First-principles data

Crystal  Space group  Functional  Real part of the refractive index at 589 nm with the electric field 29° off the a axis  Index of refraction at 589 nm for light polarized 34° from the c-axis  Principal refractive index at 589 nm (35° from b)
triclinic NaEuP3O9  P-1  r2SCAN shifted to the HSE06 gap  1.58  1.60  1.61